Simulation summary

Compound, Symmetry, Case, Method, Remark, Result
cubic ScAl3(111)/rhombohedral Bi2GeTe4(0001) contact, -, -, r2SCAN+rVV10 with HSE06 band edges, this method failed a lab check: a barrier's change between two metals on one substrate, φ_Bp 0.805 eV
Au2SbSe, R-3m, -, r2SCAN+SOC, -, D(E) averaged from about 0.2 eV below to about 0.2 eV above E_F 0.405 states/eV per atom; mean Fermi speed 8.259 10⁵ m/s
Al0.375Ga0.625N/Al0.125Ga0.875N on GaN(0001), -, -, HSE06 + SOC, -, E_c(second layer) - E_c(first layer) -0.306 eV; theoretical bandgap of the first layer 3.881 eV; theoretical bandgap of the second layer 3.466 eV
Ta5VW4, P4/mmm, -, r²SCAN, -, DOS(E_F) 0.85 per eV per atom
orthorhombic Mg6Ni2In, Immm, -, r²SCAN, -, distance between nearest nickel atoms 2.29 Å; shortest Mg–Ni bond length 2.56 Å; shortest Ni–In bond length 2.72 Å; shortest Mg–In bond length 2.92 Å
CuFeCr4Se4S4, F-43m, -, r²SCAN, "may be too low, without LO-TO splitting", phonon cut-off frequency ν_max 354 cm-1
triclinic PbHg10TcSe4S8, P1, -, r2SCAN+rVV10, -, density 8.32 g/cm3; cohesive energy (E_coh) 2.38 eV per atom
orthorhombic LuFeC2, Amm2, -, r²SCAN, -, net magnetization 0.42 Bohr magnetons per atom
Pm-3m FeRh(110) on Pca21 HfO2(110), -, -, r2SCAN+rVV10, this method failed a lab check: work of separation, interfacial work of separation 1.90 J/m2
monoclinic MgZn2TeO6, C2/c, -, r²SCAN, -, vibrational free energy F_vib at T = 50 K 69 meV/atom; vibrational free energy F_vib at T = 100 K 68 meV/atom; vibrational free energy F_vib at T = 200 K 59 meV/atom; vibrational free energy F_vib at T = 298 K 42 meV/atom; vibrational free energy F_vib at T = 600 K -43 meV/atom; vibrational free energy F_vib at T = 1000 K -210 meV/atom
hexagonal CaGa2P2, P6_3/mmc, "P-site As (As_P), in the growth that favours it most", r2SCAN with HSE06 band edges, -, defect formation energy at mid-gap 0.04 eV
monoclinic OsBr6Cl, C2/c, -, r2SCAN+rVV10, -, shortest Br–Cl bond length 2.43 Å; shortest Os–Br bond length 2.43 Å
Li2CuPtO4, P2/m, -, r2SCAN+U, -, Cu-site V_zz -10.9 ×10²¹ V/m²; electric field gradient asymmetry η at the copper nucleus 0.19; Cu quadrupolar coupling constant C_Q (absolute value) 58.1 MHz; position of the highest-frequency peak in the copper NQR spectrum 29.2 MHz
rhombohedral AgScSeS, R3m, -, r²SCAN, -, maximum Pockels coefficient r_max 2.57 pm/V; max. electro-optic FOM (n³r) 58.6 pm/V; maximum electro-optic figure of merit n³r/ε (ε along the field) 2.99 pm/V
monoclinic Rb2CeSb2O6, C2/m, -, r2SCAN+rVV10, -, hull distance 69 meV/atom; cohesive energy (E_coh) 4.79 eV per atom; density 4.53 g/cm3; formation energy per atom including spin-orbit coupling -2.176 eV per atom
Ta0.75Hf0.25B2, P6/mmm, random alloy, r²SCAN, -, volume 9.3 Å3/atom